Simulation summary

compound; space group; system; method; calculated min. direct gap [eV]
ZnHg4S4Te; Imm2, no. 44; fixed Cd4ZnS4Te cell; r2SCANh; 0.220
AgKCsSb; P2_1/m, no. 11; -; r2SCAN; 1.360